First-principles data

compound  space group  case  functional  refractive index at 278 nm, if that lies below the direct gap  birefringence at 278 nm, if that lies below the direct gap
Na2TiO3  P21/c  gap: G0W0, wavelength: 278, thickness: 500  r²SCAN+rVV10 with independent particles and G0W0's gap, at 278 nm  1.86  0.133